Computed values

At the r²SCAN+U level, CoAgF$_4$ (space group Cmmm, No. 65) shows a T$_N$ of 50 K, a T$_{MF}$ of 70 K, a Curie-Weiss temperature θ$_{CW}$ of 7.9 K, a magnon bandwidth W of 14 meV and a max. magnon speed of 2.6 km s⁻¹.

According to r²SCAN+rVV10, the (001) Th$_2$N$_2$Te surface (space group I4/mmm, No. 139) (another cut) (remark: may be polar) has a surface formation energy of 1.75 J m-2.